aluminium antimonide | DFT-PBE | cell volume 243.3 Å³ | number of atoms in the cell 8